Computed values

| Crystal | Space group | System | Functional | κL [W/m·K] | κL (isotopically pure) [W/m·K] | κ_lat (grain size 100 nm) [W/m·K] | Lattice thermal diffusivity [mm²/s] | Isochoric heat capacity per unit volume [MJ/(m³ K)] | Specific-heat-weighted anharmonic phonon linewidth in percent of frequency |
|---|---|---|---|---|---|---|---|---|---|
| monoclinic Ba1 O6 Se2 Zn1 | #14 | at 300 K | r²SCAN | 0.68 | 0.68 | 0.64 | 0.34 | 1.98 | 6.7 |